Simulation summary

[DFT (r2SCAN)] WCu3 [Pm-3m]: unit cell volume = 51.45 Å³, number of atoms in the cell = 4, volume per atom = 12.86 Å³
[r2SCAN+rVV10] lizardite-1T (Mg₃Si₂O₉H₄): unit cell volume = 175.7 Å³, number of atoms in the cell = 18
[r2SCAN+rVV10] Zn₂NiRh [P4/mmm]: unit cell volume = 49.48 Å³, number of atoms in the cell = 4
[SevenNet-l3i5 (machine-learned potential)] Zr₂Pb₃O₇ [I4/mmm]: unit cell volume = 376.4 Å³, number of formula units Z = 2
[DFT (r2SCAN)] MgAu2Ga2 [P63/mmc]: unit-cell volume = 196.3 Å³, number of formula units Z = 2, volume per atom = 19.63 Å³
[r2SCAN+rVV10] PbCN₂ [Pnma]: conventional cell volume = 248.8 Å³, number of formula units Z = 4
[DFT (r2SCAN)] CoFeTa₄ [I422]: unit-cell volume (12 atoms) = 186.8 Å³
[DFT (r2SCAN)] Ag₂Ca₂Ba [I4/mmm]: unit cell volume = 335.4 Å³, number of atoms in the cell = 10, volume per atom = 33.54 Å³
[DFT (r2SCAN)] Mn₄PrRbP₄ [P4/mmm]: unit cell volume (Z = 1) = 203.6 Å³
[DFT (r2SCAN)] TiNb5Sn2 [P-4m2]: unit cell volume (Z = 1) = 148.4 Å³
[hybrid DFT (HSE06)] CdAuAgGeTe₄ [I4̄]: cell volume V (Z = 2) = 512.6 Å³
[DFT (r2SCAN)] Ag₂K₂GeSe₄ [Fddd]: volume of the conventional unit cell (72 atoms) = 2023 Å³